Calculated properties

formula  theory  remark  result  experiment
film of amorphous La$_{0.6}$Al$_{0.4}$O$_{1.5}$ on 4H-SiC  r2SCAN with hybrid band edges  a learned potential made the glass  valence band discontinuity (hole barrier) 2.247 eV  -
Ni$_3$Zn in contact with amorphous Al$_2$O$_3$  r2SCAN with HSE06 band edges  a learned potential made the glass; doubtful  Schottky barrier height for holes 4.06 eV  -
Mg3Ca on amorphous HfSiO4  r2SCAN with HSE06 band edges  a learned potential made the glass; doubtful  Schottky barrier height for holes 5.16 eV  -
crystalline Ir$_3$Nb in contact with amorphous ZrO$_2$, with 4.5 O/nm² at the interface  r2SCAN with HSE06 band edges  a learned potential made the glass; doubtful  Schottky barrier height for holes 3.037 eV  -
film of amorphous Zr$_{0.6}$Si$_{0.4}$O$_{1.45}$N$_{0.36}$ on 4H-SiC  r2SCAN with hybrid band edges  a learned potential made the glass  valence band discontinuity (hole barrier) 1.339 eV  -
crystalline V$_3$ScN$_4$ in contact with amorphous HfO$_2$, with 7 O/nm² at the interface  r2SCAN with HSE06 band edges  a learned potential made the glass; doubtful  Schottky barrier height for holes 4.226 eV  -
crystalline HfRe in contact with amorphous HfO$_2$, with 2 O/nm² at the interface  r2SCAN with HSE06 band edges  a learned potential made the glass; doubtful  Schottky barrier height for holes 4.15 eV  -
Au/InAs(001) interface  r2SCAN with HSE06 band edges  this method failed a lab check: a barrier's change between two contacts on one III–V crystal; this method failed a lab check: a barrier's change between two nitrides or other such compounds on Si or Ge  Schottky barrier height for holes 0.63 eV  Au on InAs: Schottky barrier for holes 0.47 eV (interface Fermi level relative to valence band maximum)
amorphous Al0.8Hf0.2O0.97N0.42 on 4H-SiC  r2SCAN with hybrid band edges  a learned potential made the glass  valence band discontinuity (hole barrier) 1.12 eV  -
BiTl in contact with amorphous HfO$_2$  r2SCAN with HSE06 band edges  a learned potential made the glass; doubtful  Schottky barrier height for holes 3.919 eV  -
Mo$_3$Ru in contact with amorphous Al$_2$O$_3$  r2SCAN with HSE06 band edges  a learned potential made the glass; doubtful  Schottky barrier height for holes 4.27 eV  -
PdSe(110) [P4$_2$/mbc] covered by ZrB$_2$(11$\bar{2}$0) [P6/mmm]  r2SCAN+rVV10 with HSE06 band edges  this method failed a lab check: a barrier's change between two metals on one substrate  Schottky barrier height for holes 0.74 eV  -
LaIr5 on 4H-SiC(000-1)  r2SCAN with HSE06 band edges  this method failed its lab check  Schottky barrier height for holes 2.01 eV  -
Cr$_3$Pt in contact with amorphous Al$_2$O$_3$  r2SCAN with HSE06 band edges  a learned potential made the glass; doubtful  Schottky barrier height for holes 4.152 eV  -
PbCl$_2$(100) [Pnma] covered by ThP(100) [Fm$\bar{3}$m]  r2SCAN+rVV10 with HSE06 band edges  this method failed a lab check: a barrier's change between two metals on one substrate  Schottky barrier height for holes 3.65 eV  -
crystalline Pd$_3$Re in contact with amorphous Al$_2$O$_3$, with 2 O/nm² at the interface  r2SCAN with HSE06 band edges  a learned potential made the glass; doubtful  Schottky barrier height for holes 3.336 eV  -